tetragonal PdAgZn$_2$ [P4/mmm] by DFT-r2SCAN => ε$_2$^inter(3 eV) 4.0, ε$_2$^inter(5 eV) 5.6
BaCaZnS3 [Cmcm] by r2SCAN + SOC => VB spin splitting 0.00 meV, k-linear spin-splitting coefficient of the valence band 0.00 eV Å, conduction-band spin splitting Δ$_c$ 0.00 meV, conduction band spin splitting parameter α$_c$ 0.00 eV Å
cubic K$_2$PrIO$_6$ [Fm$\bar{3}$m] by DFT-r2SCAN (remark: 4f levels left out) => distance to the convex hull 0.0 meV atom⁻¹, crystallographic density D$_x$ 4.85 g/cc, ΔE$_f$ with SOC -1.808 eV/atom
monoclinic Li$_3$USn$_2$Te$_6$ [C2/m] by r2SCAN+rVV10 => distance to the convex hull 45 meV atom⁻¹, cohesive energy of the solid 3.49 eV/atom, crystallographic density D$_x$ 6.05 g/cc, ΔE$_f$ with SOC -0.760 eV/atom
defect chalcopyrite CdAl$_2$Te$_4$, Li substitutional on Cd by r2SCAN+rVV10 with HSE06 band edges (remark: further charges may be stable) => unpaired-spin count for q = 0 1, unpaired-spin count for q = -1 0.00
amorphous 52.4GeO$_2$-19Nb$_2$O$_5$-28.6SiO$_2$ (mol%) by r2SCAN+rVV10 (remark: a learned potential made the glass; the cells have voids) => mass density ρ$_m$ 3.45 g/cc
YPt3Sn [I4mm] by DFT-r2SCAN => yttrium 4d occupation number per atom 1.9, Y 4d-band center vs. E$_F$ (occupied states) -3.18 eV, platinum 5d occupation number per atom 9.0, Pt 5d-band center vs. E$_F$ (occupied states) -3.48 eV, tin 5s occupation number per atom 1.4, Sn 5s-band center vs. E$_F$ (occupied states) -8.20 eV
orthorhombic Zr$_5$TiIn$_6$ [Immm] by DFT-r2SCAN => volume scaling exponent of the magnetic moment 3.11, incompressibility K 97.5 GPa